PET-MAD-S 1.6+D3(BJ) (machine-learned potential) gives Sr4TeSe3 (Imma) a B<sub>0</sub> of 43 GPa. DFT (r2SCAN) predicts that Ag<sub>6</sub>SbAsS<sub>6</sub> (R3, rhombohedral) has a B<sub>0</sub> of 32 GPa.